Computed values

Ag2Fe(BO3)2 in P-1 / r2SCAN+U / elastic constant (C44): 28.9 GPa / elastic constant (C55): 29.7 GPa / elastic constant (C66): 69.4 GPa / elastic constant (C14): 4.4 GPa / elastic constant (C15): 30.1 GPa / elastic constant (C16): 14.6 GPa
(101̄1)-oriented Sc₂AsSe surface in R3̄m, Se termination above Sc and, on the other side, Sc termination above As / DFT (r2SCAN) / mean surface energy: 1.19 J/m² / mean tensile surface stress averaged over directions: 1.0 N/m
Cs3PtO2 in Pnnm / r2SCAN+rVV10 / elastic constant (C11): 37.9 GPa / elastic constant (C12): 23.5 GPa / elastic constant (C13): 19.2 GPa / elastic constant (C22): 31.9 GPa / elastic constant (C23): 20.4 GPa / elastic constant (C33): 44.0 GPa
SnPb₄Se₅ in R3̄m, uniaxial strain ε = +2.4% along [11̄00] / DFT (r2SCAN) / volume: 29.3 Å³ per atom
ordered ZnGe₀.₅Si₀.₅As₂ in I4̄2m, p-type transport / r2SCAN with spin–orbit coupling (remark: The undoped crystal's own electrons and holes change the coefficient by 10 μV/K or more up to 10¹⁹ per cm³ at 300 K, up to 10²⁰ at 600 K and up to 10²⁰ at 900 K, and the second set's often at heavier doping and lower temperature too. Those values, of which some even have their sign reversed, hang on the overlap, and on giving electrons and holes the same relaxation time. r2SCAN can close a real gap. HSE06 gives these bands a gap of 0.35 eV) / Seebeck coefficient at 300 K (doping 1e+18 per cm³): -30 μV/K / Seebeck coefficient at 300 K (doping 1e+19 per cm³): 104 μV/K / Seebeck coefficient at 300 K (doping 1e+20 per cm³): 104 μV/K / Seebeck coefficient at 300 K (doping 1e+21 per cm³): 38 μV/K
Mg₅PdZn₂ in I4/mcm / DFT (r2SCAN) / elastic constant (C11): 94.9 GPa / elastic constant (C12): 41.9 GPa / elastic constant (C13): 47.2 GPa / elastic constant (C33): 65.0 GPa / elastic constant (C44): 33.8 GPa / elastic constant (C66): 33.1 GPa
As₂Te₃(100)/LaCuOS(001) / r2SCAN+rVV10 with HSE06 band edges / valence offset (film less substrate): -0.01 eV / conduction offset (film less substrate): -2.20 eV
CaAs₂O₆ in P3̄1m, Hᵢ, in the growth limit that most favours this defect / r2SCAN with HSE06 band edges (remark: further charges may be stable) / formation energy with Fermi level in mid gap: 0.43 eV
V₃Ru₂Pt₃ in Immm / DFT (r2SCAN) / mean Bader charge (V): 1.21 e / mean Bader charge (Ru): -0.29 e / mean Bader charge (Pt): -1.01 e
GaAlSn in P2₁/m / DFT (r2SCAN) / mean Bader basin volume (Ga): 19.5 Å³ / mean Bader basin volume (Al): 15.3 Å³ / mean Bader basin volume (Sn): 28.4 Å³
Mg₂AuAg in I4̄m2 / PET-OMAD-S (machine-learned potential) / lowest optical phonon at the zone centre (negative if imaginary): 93.68 cm⁻¹
LaPd₃S₄ in Pm3̄n / DFT (r2SCAN) / mean phonon frequency (La): 106 cm-1 / mean phonon frequency (Pd): 128 cm-1 / mean phonon frequency (S): 270 cm-1
Zr₂Pd₉Ga in P4/mmm / DFT-PBEsol / density of states within about 0.4 eV of the Fermi level: 0.386 states/eV per atom
CsCuSe in Cmcm / DFT (r2SCAN) / energy of formation: -0.86 eV per atom
MgB₂C₂ in Cmce / DFT (r2SCAN) / density: 2.44 g/cm³ / energy above competing phases: -117 meV/atom / cohesive energy: 6.09 eV/atom
ordered Zn₀.₅Cd₀.₅KF₃ in P4/mmm, pressure: 3 GPa / DFT-PBEsol / volume: 14.6 Å³ per atom